First-principles data

When Yb2O2(SO4) (C2/c) is calculated with DFT (r2SCAN), the density-of-states mass of conduction electrons is 9.7 m0, the N_C (300 K) is 7.5e+20 cm^-3, the gap to the next-higher conduction band in the same spin channel is 0.00 eV, the hole effective mass is 3.3 m0, the valence band DOS mass is 3.8 m0 and the hole effective density of states (Nv) at room temperature is 1.9e+20 cm^-3. We ran r2SCAN+U on CaCoRuO6 (P312) and found that its density-of-states mass of conduction electrons is 5.1 m0, its N_C (300 K) is 2.9e+20 cm^-3, its gap to the next-higher conduction band in the same spin channel is 0.06 eV, its hole effective mass is 4.5 m0, its valence band DOS mass is 5.1 m0 and its hole effective density of states (Nv) at room temperature is 2.9e+20 cm^-3. When KNaCrO4 (P3m1) is calculated with DFT (r2SCAN), the density-of-states mass of conduction electrons is 18 m0, the N_C (300 K) is 1.9e+21 cm^-3, the energy separation between the two lowest conduction bands is 0.00 eV, the hole effective mass is 5.6 m0, the valence band DOS mass is 11 m0 and the hole effective density of states (Nv) at room temperature is 9.5e+20 cm^-3. We ran r2SCAN+U on NiNb2O6 (P1) and found that its density-of-states mass of conduction electrons is 5.2 m0, its N_C (300 K) is 2.9e+20 cm^-3, its gap to the next-higher conduction band in the same spin channel is 0.21 eV, its energy distance to the bottom of the conduction band of opposite spin is 0.00 eV, its hole effective mass is 2.0 m0 and its valence band DOS mass is 3.8 m0. We ran r2SCAN+rVV10 on Cs2Cd2Se2S (C2/m) and found that its density-of-states mass of conduction electrons is 0.27 m0, its N_C (300 K) is 3.5e+18 cm^-3, its energy separation between the two lowest conduction bands is 1.22 eV, its hole effective mass is 1.4 m0, its valence band DOS mass is 2.2 m0 and its hole effective density of states (Nv) at room temperature is 8.4e+19 cm^-3. When Li2(OH)At (Pnma) is calculated with DFT (r2SCAN), the density-of-states mass of conduction electrons is 0.34 m0, the N_C (300 K) is 5e+18 cm^-3, the energy separation between the two lowest conduction bands is 1.15 eV, the hole effective mass is 2.6 m0, the valence band DOS mass is 8.1 m0 and the hole effective density of states (Nv) at room temperature is 5.8e+20 cm^-3. We ran r2SCAN+rVV10 on C18H30N4O8S2 (P-1) and found that its density-of-states mass of conduction electrons is 4.1 m0, its N_C (300 K) is 2.1e+20 cm^-3, its energy separation between the two lowest conduction bands is 0.31 eV, its hole effective mass is 6.2 m0, its valence band DOS mass is 7.7 m0 and its hole effective density of states (Nv) at room temperature is 5.4e+20 cm^-3. We ran r2SCAN+rVV10 on CsSbSiS4 (P2_1/m) and found that its density-of-states mass of conduction electrons is 0.90 m0, its N_C (300 K) is 2.1e+19 cm^-3, its energy separation between the two lowest conduction bands is 0.43 eV, its hole effective mass is 2.2 m0, its valence band DOS mass is 3.4 m0 and its hole effective density of states (Nv) at room temperature is 1.5e+20 cm^-3. When Li2SeBr6 (P-31m) is calculated with r2SCAN+rVV10, the density-of-states mass of conduction electrons is 6.0 m0, the N_C (300 K) is 3.7e+20 cm^-3, the energy separation between the two lowest conduction bands is 0.00 eV, the hole effective mass is 2.3 m0, the valence band DOS mass is 8.4 m0 and the hole effective density of states (Nv) at room temperature is 6.1e+20 cm^-3. We ran DFT (r2SCAN) on SnV2O7 (Pa-3) and found that its density-of-states mass of conduction electrons is 4.2 m0, its N_C (300 K) is 2.2e+20 cm^-3, its energy separation between the two lowest conduction bands is 0.00 eV, its hole effective mass is 4.5 m0, its valence band DOS mass is 8.4 m0 and its hole effective density of states (Nv) at room temperature is 6.1e+20 cm^-3. When C5H4O2N2 (P2_1) is calculated with r2SCAN+rVV10, the density-of-states mass of conduction electrons is 13 m0, the N_C (300 K) is 1.2e+21 cm^-3, the energy separation between the two lowest conduction bands is 0.00 eV, the hole effective mass is 3.4 m0, the valence band DOS mass is 5.3 m0 and the hole effective density of states (Nv) at room temperature is 3e+20 cm^-3. We ran r2SCAN+rVV10 on C8H7N9O8 (P-1) and found that its density-of-states mass of conduction electrons is 8.6 m0, its N_C (300 K) is 6.3e+20 cm^-3, its energy separation between the two lowest conduction bands is 0.02 eV, its hole effective mass is 12 m0, its valence band DOS mass is 9.6 m0 and its hole effective density of states (Nv) at room temperature is 7.4e+20 cm^-3. When Rb2Mo2O7 (P-1) is calculated with DFT (r2SCAN), the density-of-states mass of conduction electrons is 10 m0, the N_C (300 K) is 8.2e+20 cm^-3, the energy separation between the two lowest conduction bands is 0.08 eV, the hole effective mass is 14 m0, the valence band DOS mass is 12 m0 and the hole effective density of states (Nv) at room temperature is 1.1e+21 cm^-3. We ran r2SCAN+rVV10 on Cs2RuBr6 (I4/mmm) and found that its density-of-states mass of conduction electrons is 12 m0, its N_C (300 K) is 1e+21 cm^-3, its gap to the next-higher conduction band in the same spin channel is 0.00 eV, its hole effective mass is 3.3 m0, its valence band DOS mass is 4.0 m0 and its hole effective density of states (Nv) at room temperature is 2e+20 cm^-3. We ran r2SCAN+U on K2PbUCl8 (P2/m) and found that its density-of-states mass of conduction electrons is 16 m0, its N_C (300 K) is 1.5e+21 cm^-3, its gap to the next-higher conduction band in the same spin channel is 0.44 eV, its energy distance to the bottom of the conduction band of opposite spin is 1.07 eV, its hole effective mass is 2.4 m0 and its valence band DOS mass is 2.4 m0. We ran r2SCAN+rVV10 on TlReO2F4 (P-42_1m) and found that its density-of-states mass of conduction electrons is 16 m0, its N_C (300 K) is 1.5e+21 cm^-3, its energy separation between the two lowest conduction bands is 0.00 eV, its hole effective mass is 4.0 m0, its valence band DOS mass is 11 m0 and its hole effective density of states (Nv) at room temperature is 8.6e+20 cm^-3.